Calculated properties

Compound & Space group & Method & Remark & Alloy formation enthalpy from the I4/mmm parent compounds Co2CuAl and Co2AgAl [meV/atom] \\
\hline
Co4CuAgAl2 & Cmmm & PBEsol+SOC & doubtful: it includes the strain energy of another functional's geometry & 7.941 \\